Calculated properties

With r2SCAN, we obtain for BaCa$_2$Al (P4/mmm) a resistivity times mean free path along worst axis of 169 ×10⁻¹⁶ Ω m². Calculations on sodium iodate (Pnma) with r2SCAN yield a rms displacement at 298 K (Na, a) of 0.127 Å, a rms displacement at 298 K (Na, b) of 0.127 Å, a rms displacement at 298 K (Na, c) of 0.117 Å, a rms displacement at 298 K (I, a) of 0.094 Å, a rms displacement at 298 K (I, b) of 0.123 Å and a rms displacement at 298 K (I, c) of 0.094 Å. With r2SCAN, we obtain for FeCo3 (Fm-3m) a highest phonon frequency of 302 cm-1, a mean phonon frequency of 212 cm-1, a Debye temperature of the mean phonon frequency of 406 K, a widest phonon gap of 0 cm-1, a zero point energy of 39.4 meV/atom and an isochoric specific heat at 298 K of 0.392 J/(g K). Calculations on K$_4$AlSe$_3$ (C2/m) with HSE06 yield a calculated band gap of 2.6 eV. With r2SCAN, we obtain for Ni$_2$RhPt$_8$ (P$\bar{1}$) a resistivity times mean free path along worst axis of 12.3 ×10⁻¹⁶ Ω m² and a spin polarisation of current of 2 %. Calculations on HfAu (P4/nmm) with r2SCAN yield a mean Bader basin volume (Hf) of 16.4 Å³ and a mean Bader basin volume (Au) of 21.9 Å³. With r2SCAN, we obtain for Y$_5$Ni$_2$Bi (I4/mcm) a mean linear thermal expansion from 300 to 1000 K of 16.7 ppm/K, an electrons part of thermal expansion of 0.4 ppm/K, a mean Gruneisen parameter at 300 K of 1.75 and a thermal pressure at 300 K of 2.9 MPa/K. With HSE06, we obtain for UNb$_2$O$_6$ (C2/m) a sizes of the largest moments within atomic spheres (U) of 1.68 μB. Calculations on Ag3Al4 (R3m) with r2SCAN yield a states at the Fermi level of 0.24 per eV per atom. With r2SCAN+rVV10, we obtain for the (100) surface of Sc2OI3 (C2/m) a surface energy of 0.1 J/m². With r2SCAN, we obtain for the (110) surface of Nb3Si2 (P4/mbm) (ending in half a plane of Nb2Si2 over Si) an outer atoms move out from slab middle (Nb) of -0.34 Å and an outer atoms move out from slab middle (Si) of -0.11 Å. Calculations on Ru$_2$O$_2$F$_3$ (C2/c) with r2SCAN yield a magnetic moment of 0.0 μB per atom.